Calculated properties

According to DFT (r2SCAN), Cu2MnSnSe2S2 (C2) has an energy above hull of 25 meV/atom, a cohesive energy of 3.70 eV/atom, a density of 4.95 g/cm³ and a formation energy with spin-orbit coupling of -0.543 eV/atom. At the r2SCAN+rVV10 level, K2BiInS4 (P2/m) shows an energy above hull of 22 meV/atom, a cohesive energy of 3.45 eV/atom, a density of 4.35 g/cm³ and a formation energy with spin-orbit coupling of -0.990 eV/atom. At the r2SCAN+U level, MgNiSnO(PO4)2 (Pnma) shows an energy above hull of 73 meV/atom, a density of 3.96 g/cm³ and a formation energy with spin-orbit coupling of -2.299 eV/atom. According to r2SCAN+rVV10, Cd3AsCl3 (Pnma) has an energy above hull of 11 meV/atom, a cohesive energy of 2.53 eV/atom and a density of 4.61 g/cm³.